DFT results

ordered Ga0.5Al0.5O (space group R-3m, rhombohedral), uniaxial [1-100] strain of +1.2% by PET-MAD-S 1.6 (machine-learned potential) => lowest zone-center optical phonon frequency (negative if imaginary) 142.4 cm⁻¹
Mo5 Ta1 (space group Cmmm, orthorhombic) by EAM (force field) => lowest zone-center optical phonon frequency (negative if imaginary) 143.0 cm⁻¹
F1 N3 O2 S1 (space group Cc, monoclinic), at 1.5 gigapascals by r2SCAN+D3(BJ) => lowest zone-center optical phonon frequency (negative if imaginary) 58.15 cm⁻¹
Sn1 Te1 (space group R-3m, rhombohedral), ε_biax = +1.5% in the (0001) plane by rVV10 => lowest zone-center optical phonon frequency (negative if imaginary) 43.86 cm⁻¹